Computed values

Rb3P (P63/mmc) by r²SCAN+rVV10 => volume 39.4 Å³/atom
TiNb2B (Cmcm), spin-orbit: if heavy by linear response in r²SCAN => electron-phonon coupling λ 0.98
ZnSc5S8 (F-43m) by r²SCAN => unscreened plasma energy of free electrons 2.05 eV, lowest plasmon 0.84 eV, width of clear window above plasmon 0.00 eV, sunlight absorbed by an opaque piece 79 %, daylight through a 10 nm film 88 %, mean interband ε2 from 800 to 2500 nm 0.69
C22H22MnN8O6S2 (P-1) by r²SCAN+rVV10 => other spins edge below the valence band top 1.81 eV, other spins edge above the conduction band bottom 0.01 eV